DFT results

We ran r2SCAN+rVV10 on SnO(SeO₄) (C2/c) and found that its volume of the unit cell (Z = 4) is 392.8 Å³ and its volume per atom is 14.03 Å³.